Formula, Space group, System, lab value, Theory, Remark, Result
YSc2GaN4, "Pmmm, No. 47", -, -, DFT-PBEsol, -, lowest optical-branch frequency at the BZ center (negative for an imaginary mode) -119.7 cm-1
MnTiO3, Pnma, -, "MnTiO3 (pyrophanite, R-3): refractive index = 2.481 (single crystal, at 589 nm, in the basal plane, relative to air), refractive index = 2.21 (single crystal, at 589 nm, along c, natural mineral)", r²SCAN+U shifted to the HSE06 gap, -, index of refraction along a at a wavelength of 589 nm 2.54; nb(589 nm) 2.48; nc(589 nm) 2.50
MnPt4Cu3, I4/mmm, -, -, DFT (r2SCAN), "metallic, and in good metals electrons carry most of the heat", ratio of bulk to shear moduli (K/G) 2.76; longitudinal sound velocity vL 4.42 km s⁻¹; shear wave velocity 2.19 km s⁻¹; Debye sound velocity vD 2.45 km s⁻¹; TD 305 K; minimum phonon thermal conductivity 0.85 W/(m·K)
In3AlGa2P3Sb3, "P31m, No. 157", "P31m chemical order, 33% hetero-pairs", -, DFT-PBEsol, -, average volume per atom 27.0 A^3/atom
BaMg2Ag4Al, "R-3m, No. 166", -, -, DFT (r2SCAN), -, Ba-5d N(EF) per eV per Ba atom 1.30; Ag-4d N(EF) per eV per Ag atom 0.045; Al-3p N(EF) per eV per Al atom 0.80
TlPtF6, R-3, -, -, r²SCAN + spin-orbit coupling, -, energy separation of the spin-split valence bands 0.00 meV; spin-splitting coefficient αVB 0.00 eV Å; spin-orbit-induced spin splitting in the conduction band 0.00 meV; conduction-band spin-splitting coefficient α 0.00 eV Å
InVCl4, "C2/c, No. 15", -, -, r²SCAN+U+rVV10, -, convex hull distance ΔE_hull 136 meV/atom; density 3.25 g/cc
BiInO3, "Pna2_1, No. 33", uniaxial strain ∥ [010]: -1.6%, -, DFT-PBEsol, -, electron effective mass m* 0.91 m_0
Ag2SiSe3, "P2_1/c, No. 14", uniaxial strain ∥ [010]: -2.4%, -, DFT (r2SCAN), -, lowest optical-branch frequency at the BZ center (negative for an imaginary mode) 23.14 cm-1
Y5MgZn6, "Immm, No. 71", -, -, DFT (r2SCAN), -, Y-4d N(EF) per eV per Y atom 1.00; Zn-3d N(EF) per eV per Zn atom 0.013
TaW7, "P4/mmm, No. 123", -, -, GFN1-xTB (tight binding), -, lowest optical-branch frequency at the BZ center (negative for an imaginary mode) 109.5 cm-1
C26H32N2O13, "C2, No. 5", -, -, r²SCAN+rVV10, -, electron effective mass m* 2.60 m_0
Pt3Ag7(110), "Pmm2, No. 25", 9.2 Å thin film, -, hybrid DFT (HSE06), doubtful: it includes the strain energy of another functional's geometry, specific surface energy 0.93 J m⁻²
LaSc(BO3)2, "R-3, No. 148", -, -, DFT (r2SCAN), -, convex hull distance ΔE_hull 16 meV/atom; energy of cohesion 7.03 eV per atom; density 4.24 g/cc
Ni2IrZn8, "C2/m, No. 12", -, -, DFT (r2SCAN), -, formation energy -0.20 eV per atom
Mn2FeSi(110), "F-43m, No. 216", -, -, DFT (r2SCAN), -, r2SCAN energy change on adsorption of NH3 without dissociation -0.87 eV